Calculated properties

When Na₂CrVSe₄ (P2/m) is calculated with r2SCAN shifted to the HSE06 gap, the calculated onset above band gap is 0.01 eV, the onset of direct absorption at 10 per μm is 1.15 eV, the direct absorption at 589 nm is 7.5 per μm and the efficiency of an ideal solar cell 0.5 μm thick by direct absorption is 31.7 %.

When TaRhAgCu (F-43m) (on the lattice of TaRhCoCu) is calculated with AM05, the calculated band gap is 0.00 eV.

When SrMgV(PO₄)₂ (P1̄) is calculated with r2SCAN+U, the elastic constant (C44) is 57.0 GPa, the elastic constant (C55) is 45.3 GPa, the elastic constant (C66) is 49.0 GPa, the elastic constant (C14) is 15.4 GPa, the elastic constant (C15) is 13.1 GPa and the elastic constant (C16) is 4.3 GPa.

We ran r2SCAN on LaBiO₃ (R3̄) and found that its hydrostatic bulk modulus is 46.1 GPa.

We ran r2SCAN+rVV10 shifted to the HSE06 gap on C14H18Cl2N2PdS2 (P21/c) and found that its refractive index at 589 nm (along c) is 1.73, its refractive index at 589 nm (along b) is 2.14 and its refractive index at 589 nm (perpendicular to the bc plane) is 2.32.

We ran r2SCAN+rVV10 on the NiTe₂/ML ZrSe₃ junction and found that its unrelaxed work of separation is 0.310 J/m², its spacing is 3.424 Å, its work function of the contact is 4.640 eV and its change of vacuum level on adding the sheet is 0.366 eV.

We ran r2SCAN on Cu5InP (P4/mmm) and found that its shear modulus is 46.4 GPa, its Young's modulus is 124 GPa, its Poisson ratio is 0.34, its density is 8.04 g/cm³, its hydrostatic bulk modulus is 128 GPa and its universal anisotropy index is 0.09.

We ran r2SCAN + spin-orbit coupling on n-type carriers in glaserite-type K₁.₅Na₀.₅SeO₄ and found that its highest power factor over relaxation time (300 K) is 3.1 ×10¹⁰ W/(m K² s), its highest power factor over relaxation time (600 K) is 8.4 ×10¹⁰ W/(m K² s) and its highest power factor over relaxation time (900 K) is 15 ×10¹⁰ W/(m K² s).

We ran PBEsol on Sr₃YSi₄ (Cm) and found that its volume is 25.1 Å³/atom.

When K6TiF12 (R-3) is calculated with r2SCAN, the mean Bader basin volume (K) is 19.6 Å³, the mean Bader basin volume (Ti) is 6.5 Å³ and the mean Bader basin volume (F) is 17.3 Å³.

We ran r2SCAN on the Ti₆Bi₂As(0001) surface (P6̄2m) (terminated by Ti₃As over Ti₃Bi₂) and found that its work function is 2.77 eV.

We ran LDA on Co3N (P-6m2) and found that its magnetic moment is 0.87 μB/atom.

When KLiMn₅Cu₂As₅ (P4/nmm) is calculated with r2SCAN, the volume is 19.1 Å³/atom.

Experimentally, CuGaSnSe4 (tetragonal) has a band gap of 1.42 eV. When CuGaSnSe4 (I-4) is calculated with HSE06, the calculated band gap is 1.41 eV.

We ran r2SCAN on Li₈CdGa₂ (R3̄m) and found that its nearest neighbours (Ga–Ga) is 2.55 Å, its nearest neighbours (Li–Li) is 2.59 Å, its nearest neighbours (Li–Ga) is 2.75 Å and its nearest neighbours (Li–Cd) is 2.83 Å.

When Al4NP2As (P-4m2) is calculated with PBEsol, the elastic constant C33 is 118.9 GPa, the elastic constant C44 is 59.23 GPa, the Poisson's ratio (Hill average) is 0.284, the Vickers hardness (empirical estimate) is 7.432 GPa, the longitudinal speed of sound in a polycrystal is 7.360 km/s and the transverse speed of sound in a polycrystal is 4.040 km/s.

When BaSrAuGeSi₂ (Fmmm) is calculated with r2SCAN, the interband ε2 (3 eV) is 12 and the interband ε2 (5 eV) is 7.3.

When Mn₂FeSbO₆ (P2₁/c) is calculated with r2SCAN+U, the mean Bader basin volume (Mn) is 10.0 Å³, the mean Bader basin volume (Fe) is 7.6 Å³, the mean Bader basin volume (Sb) is 8.7 Å³ and the mean Bader basin volume (O) is 12.0 Å³.

We ran r2SCAN on SrAgSi (P6̄m2) and found that its plasma frequency is 4.68 eV, its rms Fermi velocity is 6.05 ×10⁵ m/s, its resistivity times mean free path is 15.2 ×10⁻¹⁶ Ω m², its lowest plasma frequency is 3.27 eV, its highest plasma frequency is 5.24 eV and its resistivity times mean free path along best axis is 13.7 ×10⁻¹⁶ Ω m².

We ran r2SCAN+rVV10 on Pm3̄m Sr₃SnO (100)/P1̄ HfZrO₄ (001) [baddeleyite (001)] and found that its shortest distance across is 2.30 Å and its interface dipole is -0.868 eV.

We ran r2SCAN+rVV10 shifted to the HSE06 gap on Cs₂PoBr₄Cl₂ (I4/mmm) and found that its onset of direct absorption at 1 per μm is 3.65 eV, its calculated onset above band gap is 0.36 eV, its onset of direct absorption at 10 per μm is 3.74 eV, its direct absorption at 589 nm is 0.00 per μm and its efficiency of an ideal solar cell 0.5 μm thick by direct absorption is 0.6 %.

When CaBiO3 (R3) is calculated with N12, the volume is 14.7 Å³/atom.

We ran r2SCAN on Sc₆Se₂S₃ (C2/m) and found that its density is 3.99 g/cm³, its energy above competing phases is 53 meV/atom, its cohesive energy is 5.26 eV/atom and its states at Fermi level is 0.47 per eV per atom.

When 4H-zinc sulfide (+1.6% uniaxial strain parallel to [0001]) is calculated with PET-OMAD-S (machine-learned potential), the energy relative to the unstrained cell is 1.854 meV/atom and the uniaxial stress, positive in tension is 1.946 GPa.

We ran GW (G0W0 from r2SCAN) on Li₄CuNBrCl (Imm2) and found that its calculated band gap is 2.13 eV.

When La₅InS₈ (I4̄) is calculated with r2SCAN, the electron Frohlich coupling is 1.73, the electron polaron binding is 55 meV, the electron polaron mass is 1.2 m_e, the hole Frohlich coupling is 1.65, the hole polaron binding is 53 meV and the hole polaron mass is 1.1 m_e.

When CuGa₃P₂Se₂ (P4̄m2) is calculated with HSE06, the calculated band gap is 1.57 eV.

We ran PBEsol on Ti₄PdCu (Cmmm) and found that its formation energy is -0.28 eV/atom.

We ran r2SCAN on BaLa₂Pt₉ (R3̄m) and found that its quadrupole coupling size (La) is 16.1 MHz and its highest NQR line (La) is 3.46 MHz.

When PbMnWO₆ (P312) (fixed BaMnWO₆ cell) is calculated with PBEsol, the magnetic moment is 0.33 μB/atom.

When ScIrSb (F4̄3m) is calculated with r2SCAN (remark: metallic, and in good metals electrons carry most of the heat), the bulk over shear modulus is 2.42, the longitudinal sound speed is 4.71 km/s, the transverse sound speed is 2.43 km/s, the mean sound speed is 2.72 km/s, the Debye temperature is 294 K and the minimum lattice thermal conductivity is 0.70 W/(m K).

When the L12 MnPt₃(110) surface (terminated by half a plane of MnPt over 2 Pt) is calculated with r2SCAN, the tensile surface stress averaged over directions is 2.1 N/m.